Simulation summary

Calculations on tetragonal PdMgAs (P4/nmm, No. 129) with r²SCAN yield a unit cell volume (6 atoms) of 106.1 Å³ and a volume per atom of 17.69 Å³. Calculations on cubic LaLi3 (Pm-3m, No. 221) with PET-OMAD-S (machine-learned potential) yield a unit-cell volume (4 atoms) of 109.0 Å³ and a volume per atom of 27.25 Å³. Calculations on HfSiO4 (C2) with GGA-PBEsol yield a unit cell volume of 479.8 Å³, a number of atoms in the cell of 24 and a volume per atom of 19.99 Å³. With HSE, we obtain for rhombohedral Al4Ga3InP8 (R3m, No. 160) a volume of the conventional unit cell (hexagonal axes) of 1009 Å³, a number of formula units Z of 3 and a volume per atom of 21.01 Å³. With r2SCAN+rVV10, we obtain for C6H18I2N2Pd (C2/m) a unit cell volume of 658.4 Å³ and a number of atoms in the cell of 58. Calculations on hexagonal RuVNbC (P-6m2, No. 187) with HSEsol yield a cell volume (Z = 2) of 96.73 Å³. With HSE06+D3, we obtain for triclinic Br2Cl5I (P1, No. 1) a volume of the conventional unit cell (8 atoms) of 251.4 Å³ and a volume per atom of 31.42 Å³. Calculations on trigonal ordered Ca2BO3Br0.5Cl0.5 (P3m1, No. 156) with r²SCAN yield a conventional cell volume (14 atoms) of 217.6 Å³. Calculations on cubic ordered AlSb0.25As0.75 (P-43m, No. 215) with SevenNet-0 (machine-learned potential) yield a unit cell volume (8 atoms) of 199.6 Å³ and a volume per atom of 24.95 Å³. With GGA-PBEsol, we obtain for PbHg5S6 (P3m1) (remark: doubtful) a unit cell volume (Z = 1) of 321.8 Å³. Calculations on tetragonal Hg4BeSe5 (I-4, No. 82) with r²SCAN yield a conventional cell volume (Z = 2) of 530.6 Å³. With GGA-PBE, we obtain for trigonal PtMnSe2 (P-3m1, No. 164) a conventional cell volume of 74.80 Å³ and a number of formula units Z of 1. With GGA-PBEsol, we obtain for trigonal AlGa4InSb6 (P3m1, No. 156) a conventional cell volume of 355.7 Å³, a number of formula units Z of 1 and a volume per atom of 29.64 Å³. With LDA, we obtain for cubic NbCaO3 a unit-cell volume of 63.25 Å³ and a number of atoms in the cell of 5. With r2SCAN+U, we obtain for Sr2Ca3V3O13 (P21/m) a volume of the conventional unit cell (Z = 2) of 612.8 Å³. With r²SCAN, we obtain for orthorhombic Au3PS4 (Pmn21, No. 31) (remark: doubtful: it relaxed to a cell whose proportions differ from the given one's by over 8%) a unit cell volume of 379.1 Å³ and a number of formula units Z of 2. With GGA-PBE, we obtain for hexagonal RbC8 (P6/mmm, No. 191) a unit cell volume of 122.5 Å³, a number of formula units Z of 1 and a volume per atom of 13.62 Å³. With r²SCAN, we obtain for andalusite (Al2SiO5) a cell volume of 342.1 Å³, a number of atoms in the cell of 32 and a volume per atom of 10.69 Å³. Calculations on FeTiO4 (I-4m2) with r2SCAN+U yield a conventional cell volume (12 atoms) of 134.5 Å³. Calculations on trigonal ordered PbHg2S0.5Te2.5 (P3m1, No. 156) with GGA-PBEsol yield a volume of the conventional unit cell of 429.9 Å³ and a number of atoms in the cell of 12. Calculations on monoclinic PtPd6Nb2 (C2/m, No. 12) with r²SCAN yield a cell volume of 277.4 Å³, a number of formula units Z of 2 and a volume per atom of 15.41 Å³. Calculations on hcp Sc (P63/mmc) with r²SCAN yield a unit-cell volume (2 atoms) of 49.98 Å³. With r²SCAN, we obtain for KScTe2 (R3m) a volume of the unit cell (hexagonal axes, Z = 3) of 393.4 Å³. With SevenNet-l3i5 (machine-learned potential), we obtain for NiZn5 (R32) a unit cell volume (hexagonal axes) of 245.7 Å³, a number of formula units Z of 3 and a volume per atom of 13.65 Å³. With SevenNet-l3i5 (machine-learned potential), we obtain for monoclinic Mo2NbSe4 (C2/m, No. 12) a volume of the unit cell (14 atoms) of 279.5 Å³. With r2SCAN+U, we obtain for rhombohedral GeVO3 (R3c, No. 161) a volume of the unit cell (hexagonal axes) of 302.7 Å³, a number of atoms in the cell of 30 and a volume per atom of 10.09 Å³. With GGA-PBEsol, we obtain for W2Si3C5 (R3m) a unit cell volume (hexagonal axes, 30 atoms) of 337.4 Å³. Calculations on rhombohedral ZnTe (R-3m, No. 166) with r2SCAN+D3(BJ) yield a unit cell volume (hexagonal axes, 12 atoms) of 334.3 Å³ and a volume per atom of 27.86 Å³. Calculations on rhombohedral YNd3Se6 (R3, No. 146) with r²SCAN yield a cell volume V (hexagonal axes, Z = 3) of 933.6 Å³. Calculations on Y2ZrZn3 (C2/m) with BEEF-vdW yield a volume of the conventional unit cell (12 atoms) of 257.8 Å³ and a volume per atom of 21.48 Å³. With HSE, we obtain for orthorhombic Bi3YO4Se2 (Amm2, No. 38) a unit-cell volume of 363.1 Å³ and a number of formula units Z of 2. With Stillinger-Weber (force field), we obtain for monoclinic ordered Cd0.75Zn0.25Te (Pm, No. 6) a volume of the conventional unit cell (8 atoms) of 260.0 Å³.